Computed values

Q: What does DFT-r2SCAN give for the Ga-Sc pair (Ga_{Mg}–Sc_{Mg}) in MgO in Fm-3m?
A: The metastable (+2/+1) thermodynamic transition level above the valence band edge is 4.55 eV and the metastable (+1/0) thermodynamic transition level above the valence band edge is 4.10 eV.

Task: estimate the DFT-r2SCAN result for the vacancy-O pair (Va_{Si}–O_{i}) in β-Si3N4 (remark: v_Si–O_i(0) can rearrange into a lower defect; v_Si–O_i can rearrange into a lower defect).
Answer: metastable (+1/0) thermodynamic transition level above the valence band edge -0.07 eV

Task: estimate the DFT-HSE06 result for the Zn-vacancy pair (Zn_{Ga}–Va_{As}) in CuAu-I ordered InGaAs2 (atomically ordered alloy).
Answer: metastable (+2/+1) thermodynamic transition level above the valence band edge 0.33 eV and metastable (+2/+1) thermodynamic transition level below the conduction band edge 0.30 eV

Q: What does DFT-r2SCAN give for the B-H pair (B_{Be}–H_{i}) in bromellite (BeO) (remark: B_Be–H_i(-4) may not be converged)?
A: The metastable (-3/-4) thermodynamic transition level above the valence band edge is 7.75 eV.

Task: estimate the DFT-r2SCAN result for Mg on Zr's site next to interstitial H in monoclinic ZrO2 in P21/c.
Answer: metastable acceptor ionization energy (0/-1) 0.09 eV

Q: What does DFT-HSE06 give for the Be-Cd pair (Be_{Ga}–Cd_{Ga}) in alpha-GaN?
A: The metastable acceptor ionization energy (0/-1) is 0.45 eV and the metastable (0/-1) thermodynamic transition level below the conduction band edge is 2.75 eV.

Q: What does DFT-r2SCAN give for the C-F pair (C_{O}–F_{i}) in baddeleyite-type HfO2 (remark: C_O–F_i(+3) can rearrange into a lower defect; C_O–F_i can rearrange into a lower defect)?
A: The metastable (+3/+2) thermodynamic transition level above the valence band edge is 2.04 eV.

Task: estimate the DFT-r2SCAN result for the Hf-H pair (Hf_{Y}–H_{i}) in bixbyite Y2O3.
Answer: metastable (+2/+1) thermodynamic transition level above the valence band edge 3.91 eV and metastable (+1/0) thermodynamic transition level above the valence band edge 0.88 eV

Task: estimate the DFT-r2SCAN result for the C-N pair (C_{i}–N_{i}) in 4H-SiC.
Answer: metastable (+1/0) thermodynamic transition level above the valence band edge 2.35 eV and metastable acceptor ionization energy (0/-1) 2.16 eV

Task: estimate the DFT-HSE06 result for the Ga-Na pair (Ga_{Sn}–Na_{Sn}) in α-SnO in P4/nmm.
Answer: metastable acceptor ionization energy (0/-1) 0.48 eV, metastable (0/-1) thermodynamic transition level below the conduction band edge 0.13 eV, metastable (-1/-2) thermodynamic transition level above the valence band edge 0.35 eV and metastable (-1/-2) thermodynamic transition level below the conduction band edge 0.27 eV

Q: What does DFT-r2SCAN give for the vacancy-H pair (Va_{O}–H_{i}) in c-In2O3?
A: The metastable (+3/+2) thermodynamic transition level above the valence band edge is 1.42 eV.

Q: What does DFT-HSE06 give for Ge on Al's site next to a vacancy of O in alpha-Al2O3 in R-3c (remark: Ge_Al–v_O can rearrange into a lower defect)?
A: The metastable (+3/+2) thermodynamic transition level above the valence band edge is 2.41 eV, the metastable (+3/+2) thermodynamic transition level below the conduction band edge is 5.70 eV, the metastable (+2/+1) thermodynamic transition level above the valence band edge is 2.25 eV and the metastable (+2/+1) thermodynamic transition level below the conduction band edge is 5.86 eV.

Q: What does DFT-r2SCAN give for B on Ge's site next to interstitial H in zinc-blende SiGe in F-43m (an ordered alloy)?
A: The metastable (-1/-2) thermodynamic transition level above the valence band edge is 0.65 eV.

Task: estimate the DFT-HSE06 result for the Sn-vacancy pair (Sn_{Zn}–Va_{O}) in B4 ZnO (remark: Sn_Zn–v_O(+4) may not be converged).
Answer: metastable (+4/+3) thermodynamic transition level above the valence band edge 0.35 eV and metastable (+4/+3) thermodynamic transition level below the conduction band edge 2.18 eV

Task: estimate the DFT-HSE06 result for Ga on Hf's site next to Ga on Hf's site in HfZrO4 in Pc (an ordered alloy) (remark: some electrons of Ga_Hf–Ga_Hf(-4) may be the host's own).
Answer: metastable (-3/-4) thermodynamic transition level above the valence band edge 5.04 eV and metastable (-3/-4) thermodynamic transition level below the conduction band edge 0.55 eV

Task: estimate the DFT-r2SCAN result for the Mg-Zr pair (Mg_{Si}–Zr_{Si}) in α-quartz SiO2 in P3_221.
Answer: metastable (-1/-2) thermodynamic transition level above the valence band edge 2.71 eV